La$_{2}$Si$_{2}$O$_{7}$ (011) on top of tetragonal BaTiO$_{3}$ (110) was studied in r2SCAN+rVV10, where its work of separation equals 1.13 J/m², its shortest distance across equals 2.10 Å and its interface dipole equals -0.712 eV.